Computed values

Formula	Space group	Theory	Result
tetragonal indium gallium aluminum arsenide (InGa2AlAs4)	I-4	MACE-MPA-0 (machine-learned potential)	elastic tensor component C44 42.14 GPa; Poisson's ratio from the Hill-averaged bulk and shear moduli 0.308; empirical Vickers hardness estimate 4.064 GPa; speed of sound (longitudinal, polycrystalline) 4.493 km/s; transverse wave speed c_T in a polycrystalline solid 2.365 km/s; Debye temperature from elastic wave velocities 269.0 K
tetragonal RbSrH2F	P4/mmm	PET-MAD-S 1.6 (machine-learned potential)	elastic tensor component C44 12.23 GPa; Poisson's ratio from the Hill-averaged bulk and shear moduli 0.225; speed of sound (longitudinal, polycrystalline) 4.066 km/s; transverse wave speed c_T in a polycrystalline solid 2.422 km/s; Debye temperature from elastic wave velocities 286.1 K
HfTa5Si4	P4/m	PET-OMat-S (machine-learned potential)	elastic tensor component C44 124.3 GPa; Poisson's ratio from the Hill-averaged bulk and shear moduli 0.267; speed of sound (longitudinal, polycrystalline) 5.258 km/s; transverse wave speed c_T in a polycrystalline solid 2.966 km/s; Debye temperature from elastic wave velocities 388.5 K
tetragonal Zr-Ti-Pt compound ZrTiPt	P4/nmm	PET-OMat-S (machine-learned potential)	elastic tensor component C44 70.34 GPa; Poisson's ratio from the Hill-averaged bulk and shear moduli 0.351; speed of sound (longitudinal, polycrystalline) 4.478 km/s; transverse wave speed c_T in a polycrystalline solid 2.147 km/s; Debye temperature from elastic wave velocities 273.7 K
cubic Mg-Pt-Pd-Sn compound MgPtPdSn	F-43m	HSE06	elastic tensor component C44 69.58 GPa; Poisson's ratio from the Hill-averaged bulk and shear moduli 0.366
tetragonal Ga3BN2P2	P-4m2	PET-OMAD-S (machine-learned potential)	elastic tensor component C44 109.8 GPa; Poisson's ratio from the Hill-averaged bulk and shear moduli 0.266; empirical Vickers hardness estimate 11.70 GPa; speed of sound (longitudinal, polycrystalline) 7.087 km/s; transverse wave speed c_T in a polycrystalline solid 4.002 km/s; Debye temperature from elastic wave velocities 559.3 K
Sn3NO4F3	R3	SevenNet-0 (machine-learned potential)	elastic tensor component C44 4.74 GPa; Poisson's ratio from the Hill-averaged bulk and shear moduli 0.274; speed of sound (longitudinal, polycrystalline) 2.335 km/s; transverse wave speed c_T in a polycrystalline solid 1.303 km/s; Debye temperature from elastic wave velocities 162.7 K
cubic Mg-Ti-Pt-Cu compound MgTiPtCu	F-43m	PBEsol	elastic tensor component C44 85.69 GPa; ħω_p (directional average) 3.919 eV; orientationally averaged ρλ figure of merit 10.76 10⁻¹⁶ Ω m²; Poisson's ratio from the Hill-averaged bulk and shear moduli 0.340; speed of sound (longitudinal, polycrystalline) 4.787 km/s; transverse wave speed c_T in a polycrystalline solid 2.355 km/s